First-principles data

Q: What does DFT (r2SCAN) give for the zirconium titanium palladium oxide ZrTi₂PdO (#140)?
A: The field gradient Vzz (Zr) is 3.50 ×10²¹ V/m², the field gradient's asymmetry (Zr) is 0.00, the quadrupole coupling size (Zr) is 14.9 MHz, the highest NQR line (Zr) is 4.47 MHz, the field gradient Vzz (Ti) is 1.70 ×10²¹ V/m² and the field gradient's asymmetry (Ti) is 0.42.

Q: What does r2SCAN+rVV10 and r2SCAN give for Ag₂CdSiSe₃S (#8) (remark: signs depend on the cell's orientation)?
A: The piezoelectric strain coefficient (d31) is -5.7 pC/N, the piezoelectric strain coefficient (d32) is 6.4 pC/N, the piezoelectric strain coefficient (d33) is 0.0 pC/N and the piezoelectric strain coefficient (d35) is -1.3 pC/N.

Task: estimate the DFT (r2SCAN) result for the lanthanum palladium aluminum silicide La₂Pd₄AlSi₃ (#115).
Answer: width of hyperbolic range 0.00 eV and mean interband ε2 from 800 to 2500 nm 32

Task: estimate the DFT (r2SCAN) result for HfZr₂Ni₂Pd₂As₄ (#6).
Answer: states at Fermi level with spin-orbit coupling 0.12 per eV per atom